Computed values

CdI<sub>6</sub>Sn<sub>2</sub> (C2/m, no. 12) by LDA → unit cell volume (18 atoms) 667.1 Å³
CdHg3Zn4S8 (P3m1) by r²SCAN → cell volume (16 atoms) 361.0 Å³
InZr2SiN5 (P4/nmm) by r²SCAN → unit cell volume 226.1 Å³, number of atoms in the cell 18, volume per atom 12.56 Å³
Cs3ClBr2 (P-6m2) by PET-MAD-S 1.6 (machine-learned potential) → volume of the unit cell (Z = 1) 278.3 Å³
C<sub>2</sub>N<sub>3</sub>Ti<sub>8</sub> (C2/m, no. 12) by r²SCAN → volume of the conventional unit cell (26 atoms) 308.1 Å³
Ga3B3N5As (P3m1) by rev-vdW-DF2 → unit cell volume (12 atoms) 121.8 Å³, volume per atom 10.15 Å³
CuO<sub>4</sub>PbSiTl (P2<sub>1</sub>/c, no. 14) by r2SCAN+U → unit cell volume (32 atoms) 553.3 Å³
HfTiF7 (Amm2) by r2SCAN+U → volume of the unit cell (18 atoms) 269.6 Å³, volume per atom 14.98 Å³
Al<sub>2</sub>NiRh (P4/mmm, no. 123) by PET-OMat-S (machine-learned potential) → unit-cell volume (Z = 1) 51.26 Å³, volume per atom 12.81 Å³
Al<sub>3</sub>MgSr<sub>2</sub> (Cm, no. 8) by vdW-DF3-opt1 → volume of the conventional unit cell 314.7 Å³, number of atoms in the cell 12
Rb4CuCo2O7 (P-1) by r2SCAN+U → unit cell volume (Z = 1) 273.0 Å³
Cu2InAlSe2S2 (P1) by HSE06 → unit cell volume 173.3 Å³, number of formula units Z 1
CsLuS<sub>3</sub>Zn (Cmcm, no. 63) by r²SCAN → unit cell volume (Z = 4) 636.2 Å³, volume per atom 26.51 Å³
C<sub>3</sub>Nb<sub>7</sub>Te<sub>8</sub> (P-3m1, no. 164) by PBE → unit cell volume 404.8 Å³, number of atoms in the cell 18
Hf<sub>6</sub>In<sub>2</sub>Mo<sub>3</sub>Tl (Cmmm, no. 65) by HSE06 → cell volume (Z = 2) 483.1 Å³
MoS<sub>2</sub>Se<sub>2</sub>W (P-6m2, no. 187) by optB88-vdW → conventional cell volume 120.0 Å³, number of formula units Z 1
B1 MgO by PBEsol, at 300 K with vibrations, on the crystal relaxed again in that → cell volume V 76.16 Å³, number of formula units Z 4, volume per atom 9.520 Å³
NaSbSr (F-43m, no. 216) by HSE06 → unit cell volume 445.0 Å³, number of formula units Z 4
Ta2V3Rh (R-3m) by SevenNet-0 (machine-learned potential) → cell volume V (hexagonal axes, 18 atoms) 276.1 Å³, volume per atom 15.34 Å³
Cr<sub>7</sub>Si (I4/mmm, no. 139) by MACE-MPA-0 (machine-learned potential) → unit-cell volume 185.1 Å³, number of formula units Z 2
Al<sub>3</sub>IrRh<sub>2</sub> (Cmmm, no. 65) by HSE06 → unit cell volume (Z = 2) 157.9 Å³
CaGe<sub>2</sub>Pt<sub>2</sub> (I4/mmm, no. 139) by r²SCAN → cell volume V (10 atoms) 189.6 Å³, volume per atom 18.96 Å³
Mg<sub>2</sub>Pd<sub>3</sub>Pt<sub>9</sub>Sc<sub>2</sub> (I4/mmm, no. 139) by HSE06 → volume of the conventional unit cell (Z = 2) 492.9 Å³
1T-PtSe<sub>2</sub> (P-3m1, no. 164) by TM (remark: doubtful: it relaxed to a cell whose proportions differ from the given one's by over 8%) → unit cell volume 63.66 Å³, number of formula units Z 1
corundum-type In<sub>2</sub>S<sub>3</sub> by LDA → volume of the conventional unit cell (hexagonal axes, Z = 6) 639.2 Å³
GdInPd<sub>4</sub> (F-43m, no. 216) by PBEsol → unit cell volume 422.9 Å³, number of formula units Z 4
Ge<sub>2</sub>IrLaPd (I-4m2, no. 119) by BLYP → unit cell volume 209.0 Å³, number of atoms in the cell 10
Ag<sub>3</sub>Ca<sub>4</sub>Sn (R-3m, no. 166) by r²SCAN → unit cell volume (hexagonal axes) 619.0 Å³, number of atoms in the cell 24
Al<sub>7</sub>As<sub>2</sub>InN<sub>5</sub>P (Pm, no. 6) by PBEsol → unit-cell volume 235.0 Å³, number of atoms in the cell 16, volume per atom 14.68 Å³
MoP<sub>2</sub>V (Pmc2<sub>1</sub>, no. 26) by r²SCAN → unit cell volume (8 atoms) 111.6 Å³, volume per atom 13.95 Å³
Al<sub>2</sub>B<sub>2</sub>Fe (P4/mbm, no. 127) by r²SCAN → volume of the conventional unit cell 95.00 Å³, number of atoms in the cell 10, volume per atom 9.500 Å³
KO<sub>7</sub>P<sub>2</sub>Y (P2<sub>1</sub>/m, no. 11) by r²SCAN → cell volume (22 atoms) 338.1 Å³